orthorhombic Ca2AuGe3 (#69)
functional: r2SCAN
calculated energy gap including spin-orbit interaction: 0.00 eV